Computed values

compound & space group & theory & result \\
\hline
MoCrCN & R3m, No. 160 & DFT (PBE) & conventional cell volume (hexagonal axes) 115.8 Å³; number of formula units Z 3 \\
La3YSc2O6 & C2/m & DFT (PBEsol) & unit cell volume 466.6 Å³; number of atoms in the cell 24; volume per atom 19.44 Å³ \\
CaCl2 & Fm-3m & PBE+D4 & cell volume 300.5 Å³; number of formula units Z 4 \\
W$_{2}$CSi & Pmc2$_{1}$, No. 26 & DFT (PBEsol) & unit cell volume 99.68 Å³; number of formula units Z 2 \\